Simulation summary

With DFT (r2SCAN), we obtain for Ni₆Li₂B [P4/mmm] a unit cell volume of 95.22 Å³ and a number of atoms in the cell of 9.

Calculations on ZnInGaSnN4 [Pm] with GAM yield a unit cell volume (8 atoms) of 115.3 Å³ and a volume per atom of 14.41 Å³.

With MACE-MPA-0 (machine-learned potential), we obtain for Ti4CuZn [P4/mmm] a unit cell volume (6 atoms) of 94.63 Å³.

Calculations on Ru₄La₇C₉ [C2/m] with DFT (r2SCAN) yield a unit cell volume of 726.8 Å³ and a number of formula units Z of 2.

With r2SCAN+U, we obtain for In₄FeCdO₈ [F-43m] a unit cell volume (56 atoms) of 753.8 Å³ and a volume per atom of 13.46 Å³.

With DFT (r2SCAN), we obtain for IrCoY₆ [Pmc2₁] a unit cell volume (16 atoms) of 429.6 Å³.

Calculations on AlMo₂Ni₃ [P4/mmm] with MACE-MPA-0 (machine-learned potential) yield a unit cell volume of 76.17 Å³ and a number of formula units Z of 1.

Calculations on In₂Se [R-3m] with hybrid DFT (HSE06) yield a unit cell volume (hexagonal axes, 18 atoms) of 502.4 Å³ and a volume per atom of 27.91 Å³.

Calculations on Mo₆Nb [Fmmm] with hybrid DFT (HSE06) yield a unit cell volume of 439.7 Å³ and a number of atoms in the cell of 28.

With r2SCAN+rVV10, we obtain for NaKSeF₆ [P312] a unit cell volume (9 atoms) of 149.1 Å³ and a volume per atom of 16.57 Å³.

Calculations on Al₈Ag₃Y₃ [Immm] with DFT (r2SCAN) yield a unit cell volume of 541.0 Å³, a number of atoms in the cell of 28 and a volume per atom of 19.32 Å³.

With DFT-PBE, we obtain for ordered SnS₀.₄Se₀.₆ [R-3m] a unit cell volume (hexagonal axes, 30 atoms) of 799.1 Å³.

With r2SCAN+rVV10, we obtain for Ag₃SiTe₄ [I-42m] a unit cell volume (Z = 2) of 479.2 Å³ and a volume per atom of 29.95 Å³.

With r2SCAN+D4, we obtain for C3S2Cl4 [Cmme] a unit cell volume of 773.3 Å³ and a number of atoms in the cell of 36.

Calculations on Pd₃Gd [Pm-3m] with MACE-MPA-0 (machine-learned potential) yield a unit cell volume of 72.55 Å³ and a number of atoms in the cell of 4.

With DFT-PBE, we obtain for ordered Sn₀.₂₅Si₀.₇₅O₂ [C2/m] a unit cell volume of 218.8 Å³ and a number of atoms in the cell of 24.